DFT results

Y2Pd2O5 (space group P42/m) by r²SCAN → mean on site force constant (Y) 181 N/m, mean on site force constant (Pd) 368 N/m, mean on site force constant (O) 200 N/m
Sr2BiVO6 (space group Cmc21) by r²SCAN → mean on site force constant (Sr) 117 N/m, mean on site force constant (Bi) 241 N/m, mean on site force constant (V) 812 N/m, mean on site force constant (O) 196 N/m